Computed values

Task: estimate the r²SCAN+D3(BJ)+SOC result for TaNb2Se6H3 (space group Cm).
Answer: cell volume V (24 atoms) 403.2 Å³ and volume per atom 16.80 Å³

Q: What does HISS+SOC give for TiZn$_2$Al (space group P4/mmm)?
A: The cell volume is 59.32 Å³, the number of formula units Z is 1 and the volume per atom is 14.83 Å³.

Task: estimate the PBEsol result for BaCaMg$_4$As$_4$ (space group P2/m).
Answer: unit cell volume 248.6 Å³, number of formula units Z 1 and volume per atom 24.86 Å³

Task: estimate the PET-OMAD-S (machine-learned potential) result for AgIn$_2$AsSe$_2$ (space group I-4m2).
Answer: unit cell volume 331.8 Å³, number of formula units Z 2 and volume per atom 27.65 Å³

Q: What does PET-MAD-S 1.6 (machine-learned potential) give for NaMgBi (space group P4/nmm)?
A: The unit cell volume is 173.4 Å³, the number of formula units Z is 2 and the volume per atom is 28.90 Å³.

Q: What does PBEsol+D3(BJ) give for Li$_2$SrO$_2$ (space group P-3m1)?
A: The unit cell volume (Z = 1) is 57.28 Å³.

Q: What does MACE-MPA-0+D3(BJ) (machine-learned potential) give for AuCN (space group R3m)?
A: The unit cell volume (hexagonal axes) is 172.0 Å³ and the number of atoms in the cell is 9.

Task: estimate the PBEsol result for Sr2Y6SbSe7 (space group Fm-3m).
Answer: unit-cell volume 1604 Å³, number of atoms in the cell 64 and volume per atom 25.06 Å³

Task: estimate the PET-OMat-S (machine-learned potential) result for Li$_3$Ag$_5$ (space group P3m1).
Answer: unit cell volume 138.7 Å³, number of atoms in the cell 8 and volume per atom 17.34 Å³

Task: estimate the r2SCAN result for Sc$_2$H$_4$S (space group R-3m).
Answer: conventional cell volume (hexagonal axes) 201.2 Å³ and number of atoms in the cell 21

Q: What does r2SCAN give for Sc2Pd9Sn (space group P4/mmm)?
A: The unit cell volume is 189.6 Å³ and the number of formula units Z is 1.

Task: estimate the PBE result for CsScOS (space group Pmm2).
Answer: volume of the conventional unit cell (4 atoms) 108.1 Å³ and volume per atom 27.02 Å³

Task: estimate the PBEsol result for NbMnB4 (space group Pmmm).
Answer: volume of the conventional unit cell (Z = 1) 50.22 Å³ and volume per atom 8.369 Å³

Task: estimate the r2SCAN result for RbKNaF$_4$ (space group Cmc2$_1$).
Answer: unit cell volume (Z = 4) 504.8 Å³ and volume per atom 18.03 Å³

Q: What does r2SCAN give for WMoC$_2$ (space group Imm2)?
A: The cell volume V is 83.04 Å³ and the number of formula units Z is 2.

Task: estimate the r²SCAN+rVV10 result for Hf$_2$BCl$_2$ (space group R-3m).
Answer: volume of the conventional unit cell (hexagonal axes, 15 atoms) 278.6 Å³

Q: What does r2SCAN give for GaTi$_8$N$_4$ (space group I4/m)?
A: The volume of the conventional unit cell (26 atoms) is 324.7 Å³.

Task: estimate the MS0 result for CdGa$_4$Sb$_4$S (space group R3m).
Answer: unit cell volume (hexagonal axes, 30 atoms) 844.1 Å³

Q: What does PET-MAD-S 1.6 (machine-learned potential) give for Ba4SSe3 (space group R-3m)?
A: The unit cell volume (hexagonal axes) is 855.0 Å³ and the number of atoms in the cell is 24.

Q: What does r2SCAN give for Co4Pt5Ni (space group P4/mmm)?
A: The unit cell volume is 132.9 Å³ and the number of atoms in the cell is 10.

Q: What does vdW-DF give for CaSrGaSi (space group Amm2)?
A: The cell volume (Z = 2) is 228.6 Å³.

Q: What does MACE-MPA-0 (machine-learned potential) give for InGa$_2$Al$_2$B$_3$P$_8$ (space group P2)?
A: The unit cell volume is 282.6 Å³ and the number of atoms in the cell is 16.

Task: estimate the r2SCAN result for Ba$_3$Ca$_2$Si$_2$N$_6$ (space group C2/c).
Answer: conventional cell volume (52 atoms) 894.9 Å³

Task: estimate the PBEsol result for ordered MoSi$_{0.75}$Ge$_{0.25}$ (space group C2/m) (remark: doubtful: it relaxed to a cell whose proportions differ from the given one's by over 8%).
Answer: conventional cell volume 233.7 Å³, number of atoms in the cell 16 and volume per atom 14.60 Å³